DFT results

| Compound | Symmetry | Method | Remark | Result |
|---|---|---|---|---|
| SrMgBiF | P4/nmm | HSE06+SOC | - | Seebeck coefficient along a at zero doping and T = 600 K -56 μV K⁻¹; Seebeck coefficient along a at zero doping and T = 900 K -33 μV K⁻¹; intrinsic Seebeck coefficient along the c axis at 600 K -770 μV K⁻¹; intrinsic Seebeck coefficient along the c axis at 900 K -620 μV K⁻¹ |
| KMgSb | P4/nmm | HSE06+SOC | - | Seebeck coefficient along a at zero doping and T = 900 K -387 μV K⁻¹; intrinsic Seebeck coefficient along the c axis at 900 K -1039 μV K⁻¹ |
| SrYAuSe3 | P21/m | r²SCAN+SOC | The undoped crystal's own electrons and holes change the coefficient by 10 μV/K or more up to 10¹⁹ per cm³ at 600 K and up to 10¹⁹ at 900 K, and the second set's often at heavier doping and lower temperature too. Those values, of which some even have their sign reversed, hang on the gap, and on giving electrons and holes the same relaxation time. r2SCAN usually makes a gap too narrow. HSE06 gives these bands a gap of 0.91 eV | intrinsic thermopower along the most conductive direction at 600 K 25 μV K⁻¹; intrinsic thermopower along the most conductive direction at 900 K 26 μV K⁻¹; intrinsic S at T = 300 K along the principal axis with the second-largest σ -585 μV K⁻¹; intrinsic S at T = 600 K along the principal axis with the second-largest σ -394 μV K⁻¹; intrinsic S at T = 900 K along the principal axis with the second-largest σ -325 μV K⁻¹ |
| BaLaCuSe₂S | Cmcm | r²SCAN+SOC | - | Seebeck coefficient along a at zero doping and T = 900 K -514 μV K⁻¹; b-axis Seebeck coefficient αb (undoped, T = 900 K) -406 μV K⁻¹; intrinsic Seebeck coefficient along the c axis at 900 K -568 μV K⁻¹ |